crystal; symmetry; method; density-of-states mass of conduction electrons [m0]; conduction band effective density of states N_c at 300 K [per cm³]; energy of the next same-spin conduction band above the lowest conduction band [eV]; energy separation to the opposite-spin conduction band minimum [eV]; hole effective mass m_p* [m0]; valence band DOS mass [m0]
Fe₃MnO₂₄P₆V₂; P1; r²SCAN+U; 7.1; 4.8e+20; 0.02; 0.07; 21; 9.4